When SnAs (space group No. 107) is calculated with DFT (PBE), the unit cell volume is 102.4 Å³ and the number of formula units Z is 2.